DFT results

Q: What does r²SCAN give for Pt(110) contact on β-Ga2O3(100) with Ga replaced by Sn at the interface (0.94×10¹⁴ per cm²) (remark: an idealized interface; this method failed its lab check on Si and Ge)?
A: The electron barrier change due to interface doping, ΦBn(doped) − ΦBn(clean) is -0.09 eV.

Task: estimate the r²SCAN result for Zn impurity on the Ga site at the Pt(311)/GaN(10-10) interface (2.02×10¹⁴ per cm²) (remark: an idealized interface; this method failed its lab check on Si and Ge).
Answer: electron barrier change due to interface doping, ΦBn(doped) − ΦBn(clean) 0.22 eV

Q: What does r²SCAN give for C49-TiSi2(021)/Si(110):Ni_Ti, interface site (1.19×10¹⁴ per cm²) (remark: another sort of site lies lower; a nearly equal site gives another shift; an idealized interface; this method failed its lab check)?
A: The electron barrier change due to interface doping, ΦBn(doped) − ΦBn(clean) is 0.18 eV.

Q: What does r²SCAN give for ScSi(010)/Si(001), F interstitial at the interface (0.42×10¹⁴ per cm²) (remark: the Fermi level reaches a band edge; an idealized interface; this method failed its lab check)?
A: The electron barrier change due to interface doping, ΦBn(doped) − ΦBn(clean) is 0.01 eV.

Task: estimate the HSE06 result for substitutional C on the Si site at the CoSi2(001)/Si(001) interface, sevenfold structure (1.69×10¹⁴ per cm²) (remark: another sort of site lies lower; an idealized interface; the same calculation in r2SCAN failed its lab check).
Answer: electron barrier change due to interface doping, ΦBn(doped) − ΦBn(clean) 0.04 eV

Task: estimate the r²SCAN result for O in place of As at the interface of Pt(001) on GaAs(001) (1.56×10¹⁴ per cm²) (remark: a lone dopant may differ; an idealized interface; this method failed its lab check on Si and Ge).
Answer: electron barrier change due to interface doping, ΦBn(doped) − ΦBn(clean) -0.22 eV

Q: What does HSE06 give for interstitial H at the Ti(0001)/4H-SiC(0001) interface (3.05×10¹⁴ per cm²) (remark: an idealized interface; the same calculation in r2SCAN failed its lab check on Si and Ge)?
A: The electron barrier change due to interface doping, ΦBn(doped) − ΦBn(clean) is -0.04 eV.